{"compound": "ThFe2Si2", "space_group": "I4/mmm", "system": "element: Fe", "method": "r2SCAN, calibrated", "isomer shift of ⁵⁷Fe [mm/s]": 0.19}